Calculated properties

* CaSb in P-62m, hexagonal: DFT-r2SCAN unit cell volume (12 atoms) 390.8 Å³, volume per atom 32.57 Å³
* Pb2BiSbSe5 in Cm, monoclinic: MS-B86bl unit cell volume (Z = 2) 559.8 Å³
* Bi2NiO6 in P4_2/mnm, tetragonal: r2SCAN+U unit cell volume (18 atoms) 227.0 Å³
* Ca3MgAg2 in P4/mmm: HISS unit cell volume (6 atoms) 171.4 Å³